Simulation summary

| compound | space group | system | method | remark | result |
|---|---|---|---|---|---|
| cubic V3Si | - | dilute As solute | r2SCAN | it replaces Si | dissolution energy at saturation 0.02 eV; volume change 1.1 Å³ per solute atom |
| (01-12)-oriented Ba6 Co1 O18 Sc2 Ta3 surface | No. 164 | non-spin-polarized | r2SCAN+rVV10 | - | surface energy 1.45 J/m2 |
| HfTaB2 | Amm2 | - | r2SCAN | - | interband imaginary permittivity ε″ at 0.5 eV 11; interband imaginary permittivity ε″ at 0.75 eV 12; interband imaginary permittivity ε″ at 1 eV 12; interband imaginary permittivity ε″ at 1.25 eV 13; interband imaginary permittivity ε″ at 1.5 eV 15; interband imaginary permittivity ε″ at 2 eV 17 |
| SrAu8Zn4 | I4/mmm | - | r2SCAN | - | density of states at the Fermi level with spin-orbit coupling 0.31 per eV per atom |
| Be deposited on c-BN(110) | - | - | r2SCAN | - | interface energy 3.00 J/m2 |
| Ca1 S4 Sc2 | No. 62 | F substituting for S (F_S), 4c site (0.47, 0.25, 0.28) | HSE06 | - | E(+1/0) - E_VBM 2.24 eV; E_CBM - E(+1/0) 0.03 eV |
| Er2CI2 | P-3m1 | - | r2SCAN+D4 | - | elongation of the equilibrium morphology 1; ECS flatness 3.81; surface area fraction of the dominant form on the equilibrium crystal shape 65 %; average surface energy γ_avg of the Wulff particle 0.21 J/m2; ΔEf (5 nm particle) -1.159 eV per atom |
| RbCmPo2 | No. 166 | - | r2SCAN+rVV10 | - | per-atom electron population of the occupied Po(6p) states 4.7; centre of gravity of the occupied Po 6p states with respect to the top of the valence band -1.60 eV |
| As1 Ge1 P1 Zn1 | No. 9 | - | HSE06+SOC | - | σ/τ at zero doping and T = 900 K 0.00051 ×10¹⁸ per Ω m s |
| Nb5 O15 Sr4 | No. 12 | - | r2SCAN | - | magnetic moment 0.00 μ_B/atom |
| Zr2C | R-3m | no spin | r2SCAN+rVV10 | - | crystal density 6.26 g/cc; energy of cohesion 7.29 eV per atom; N(EF) 0.525 per eV per atom |
| La3NSe3 | Pnma | - | r2SCAN+rVV10 | - | calculated band gap 1.48 eV |
| C1 N1 Na1 S1 | No. 62 | - | r2SCAN | - | average volume of sodium atoms by Bader partitioning 9.3 Å^3; average volume of carbon atoms by Bader partitioning 11.9 Å^3; average volume of nitrogen atoms by Bader partitioning 22.9 Å^3; average volume of sulfur atoms by Bader partitioning 31.1 Å^3 |
| spinel MgCo2O4 | - | - | r2SCAN+U | - | ratio of bulk modulus to shear modulus 2.49; longitudinal wave velocity 7.98 km/s; shear wave velocity 4.08 km/s; average sound velocity 4.57 km/s; Debye characteristic temperature 644 K; amorphous limit of the lattice thermal conductivity 2.0 W/m·K |
| Fe1 Ir1 Ru1 Ta1 | No. 47 | - | r2SCAN | - | ρλ product along the least favorable axis 13.9 ×10⁻¹⁶ Ω m² |
| Ga1 Tb1 | No. 63 | - | r2SCAN | - | optical dielectric constant (real part, 633 nm) 2.5; imaginary part of the dielectric constant at a wavelength of 633 nm 15 |